DFT-PBEsol gives HfCaO$_{2}$F$_{2}$ in R3m a cell volume (hexagonal axes) of 217.0 Å³ and a number of formula units Z of 3.

DFT (r2SCAN) gives SnPb$_{3}$Se$_{2}$Te$_{2}$ in R3m a cell volume (hexagonal axes) of 755.7 Å³ and a number of formula units Z of 3.